- Mg2Al2Te2Se3 in P-3m1, trigonal: r2SCAN+rVV10 distance to the next valence band 0.00 eV
- KHgPuS3 in Cmcm, orthorhombic: r2SCAN+rVV10 site moments (Pu) 4.77 μB
- CoNiCuSi in F-43m, cubic, Ni_{Cu} (q = 0), 32 atoms/cell: DFT (r2SCAN) (remark: doubtful) net spin moment of the cell 10.6 μB
- C6H12CaMnO12 in C2/c: r2SCAN+U+rVV10 elastic constant (C46) 2.2 GPa
- Ba4SnAs4 in P4_2/nmc, tetragonal: r2SCAN+rVV10 shifted to the HSE06 gap refractive index at long wavelengths 2.96, electronic permittivity 8.76, refractive index at 589 nm 3.41, birefringence at long wavelengths 0.036, birefringence at 589 nm 0.181, onset of direct absorption at 1 per μm 1.26 eV
- Ca4O3F2 in C2/m, monoclinic: DFT (r2SCAN) mean Bader charge (Ca) 1.56 e, mean Bader charge (O) -1.51 e, mean Bader charge (F) -0.86 e
- Ba2SrBi2 in Cmc2_1, orthorhombic, T/K = 600: r2SCAN+rVV10 frequency below which heat is carried in 100 nm grains (50%) 21 cm-1, frequency below which heat is carried in 100 nm grains (90%) 59 cm-1
- La3Ag2Al in P-3m1: DFT (r2SCAN) plasma frequency 2.49 eV, rms Fermi velocity 2.76 ×10⁵ m/s, resistivity times mean free path 25.2 ×10⁻¹⁶ Ω m², lowest plasma frequency 2.37 eV, highest plasma frequency 2.54 eV, resistivity times mean free path along best axis 24.4 ×10⁻¹⁶ Ω m²
- NbFe4Ga in F-43m, cubic: DFT (r2SCAN) field gradient Vzz (Nb) 0.00 ×10²¹ V/m², field gradient Vzz (Fe) -9.36 ×10²¹ V/m², field gradient's asymmetry (Fe) 0.00, field gradient Vzz (Ga) 0.00 ×10²¹ V/m²
- NaCuMn2Se3 in Cmcm, orthorhombic: DFT (r2SCAN) net moment 0.00 μB per atom
- Y4InGa3Se2 in Pm, monoclinic: MS1 (remark: doubtful: it includes the strain energy of another functional's geometry) energy of formation -1.18 eV per atom
- WTe3O12 in P-1, triclinic: DFT (r2SCAN) distance to the next valence band 0.00 eV
- VFe6Ge in P4/mmm: DFT (r2SCAN) net moment 0.00 μB per atom
- WRu2Si in P4/mmm, tetragonal: DFT (PBEsol) density of states within about 0.2 eV of the Fermi level 0.574 states/eV per atom, mean Fermi velocity 5.292 10⁵ m/s, shear modulus (Hill average) 154.2 GPa, Young's modulus (Hill average) 397.4 GPa, elastic constant C11 568.1 GPa, elastic constant C12 138.6 GPa
- La2IrAgGe4 in Amm2: DFT (r2SCAN) permittivity at 633 nm (ε1) 1.1, permittivity at 633 nm (ε2) 16
- YRuSiO6 in P-31c, trigonal: DFT (r2SCAN) calculated band gap 1.21 eV